{"formula": "rhombohedral Al2NP", "sg": "R3m, #160", "case": "same cell size and shape as Ga2NP", "xc": "PET-OMat-S (machine-learned potential)", "lowest ω_opt(Γ) (< 0 if imaginary) [cm⁻¹]": 84.49}
{"formula": "monoclinic Sc2TaNbO8", "sg": "P2, #3", "xc": "r2SCAN", "a-axis length [angstrom]": 4.822, "lattice parameter b [angstrom]": 5.699, "cell parameter along the c axis [angstrom]": 5.114}
{"formula": "tetragonal CaAg2Au2", "sg": "I4/mmm, #139", "xc": "r2SCAN", "3d-projected local density of states at the Fermi level per eV per calcium atom": 0.32, "4d-projected local density of states at the Fermi level per eV per silver atom": 0.049, "5d-projected local density of states at the Fermi level per eV per gold atom": 0.057}
{"formula": "Ru (10-10) [P6_3/mmc]/KN3 (112) [I4/mcm] Schottky contact", "xc": "r²SCAN+rVV10 with HSE06 band edges", "remark": "this method failed a lab check: a barrier's change between two metals on one substrate", "φ_Bn [eV]": 2.20, "φ_Bp [eV]": 3.32}
{"formula": "tetragonal Sn4GeTe5", "sg": "I4, #79", "case": "(1 0 0) face, 14.7 Å thin film", "xc": "r²SCAN+SOC", "calculated band gap [eV]": 0.6}
{"formula": "T′-Pr2CuO4", "sg": "I4/mmm", "case": "at 600 K", "xc": "r2SCAN", "κ_ph ∥ a [W/mK]": 4.5, "κ_L along b [W/mK]": 4.5, "κ_L,c [W/mK]": 2.1}
{"formula": "tetragonal Gd2Cu2Cd", "sg": "P4/mbm, #127", "xc": "r2SCAN", "average volume per atom [Å³ per atom]": 22}
{"formula": "Ca2MnV2O8·2H2O", "sg": "P-1", "xc": "HSE06", "calculated band gap [eV]": 3.5}